hexagonal Zr5Si4 (P6_3/mcm, no. 193) | r²SCAN | lattice constant a 8.225 Å | lattice constant c 5.648 Å